Crystal	Space group	System	Functional	Remark	Result
Eu2RuRh4B4	Fmmm	-	DFT-r2SCAN	-	first-neighbor distance r(Rh–B) 2.12 angstrom; first-neighbor distance r(Ru–B) 2.16 angstrom; first-neighbor distance r(Eu–B) 3.00 angstrom
Ni0.61Si0.33Ta0.06 glass	-	-	DFT-r2SCAN	a learned potential made the glass; some cells are partly ordered; not converged	absolute thermoelectric power at 300 K 3.0 μV/K
Ba2AgSi3	Fddd	indium substitutional on silicon (InSi), 32h site at (0.11, 0.3, 0.88), under the most favorable growth conditions for the defect	r2SCAN with HSE06 band edges	-	formation energy in the 0 charge state with the Fermi level at the valence band maximum 0.89 eV; formation energy in the -1 charge state with the Fermi level at the valence band maximum 0.94 eV
Si0.54Al0.31P0.15O1.92 glass	-	-	r2SCAN+rVV10	a learned potential made the glass; this method failed its lab check; its conductivities tend to be low	Allen–Feldman thermal conductivity κ_AF at T = 600 K 1.09 W/m-K
Sc3Ge	Pbcm	-	DFT-r2SCAN	-	crystal density 3.90 g/cm³; cohesive energy per atom 4.53 eV per atom; total DOS at the Fermi energy 0.552 per eV per atom
(111)-oriented CaCr2Al20 surface	Fd-3m	terminated by Ca over 3 Al and, on the other side, terminated by 3 Al over 3 Al and 6 Al	DFT-r2SCAN	-	average surface formation energy 0.97 J/m²; isotropic part of the mean tensile surface stress 2.3 N/m
C54 TiGe2	-	+1% biaxial strain in (001), no Poisson relaxation	PET-MAD-S 1.6 (machine-learned potential)	-	lowest zone-center optical phonon frequency (negative if imaginary) 73.17 1/cm
Ta3TeI3Br4	P3m1	-	r2SCAN+rVV10	-	V/N 29 Å^3/atom
Zr2Pt2GaBi	I-42d	nitrogen substitutional on bismuth (NBi)	DD-RSH-CAM	-	trap level E_t − E_v (2-/3-) 0.83 eV; trap depth E_c − E_t (2-/3-) 0.23 eV; trap level E_t − E_v (3-/4-) 1.05 eV; trap depth E_c − E_t (3-/4-) 0.01 eV
ScRhPt2	P4/mmm	uniaxial strain ε = +1% along [100]	PET-OMat-S (machine-learned potential)	-	lowest zone-center optical phonon frequency (negative if imaginary) 117.1 1/cm
Ge2W8Se13S16	P-1	-	r2SCAN+rVV10	-	V/N 22 Å^3/atom
wulfenite (PbMoO4)	-	free holes	HSE06 + spin-orbit coupling	-	thermoelectric power at 300 K and a carrier density of 1e+18 cm⁻³ 676 μV/K; thermoelectric power at 300 K and a carrier density of 1e+19 cm⁻³ 478 μV/K; thermoelectric power at 300 K and a carrier density of 1e+20 cm⁻³ 284 μV/K; thermoelectric power at 300 K and a carrier density of 1e+21 cm⁻³ 114 μV/K
Ir2AgB2	I4/mmm	-	DFT-r2SCAN	-	interband contribution to ε_2 at 3 eV 15; interband contribution to ε_2 at 5 eV 8.0
Na4Au3Al	R3m	-	DFT-r2SCAN	-	net magnetization 0.0 Bohr magnetons per atom
NaMgSb	P4/nmm	-	r2SCAN+rVV10	-	B/G 1.65; longitudinal wave velocity 3.98 km s⁻¹; sound velocity v_T (shear mode) 2.30 km s⁻¹; Debye-averaged speed of sound 2.56 km s⁻¹; Debye temperature 253 K; minimum lattice thermal conductivity 0.53 W/m-K
InNpO4	Cmmm	-	r2SCAN+U	-	net magnetization 0.0 Bohr magnetons per atom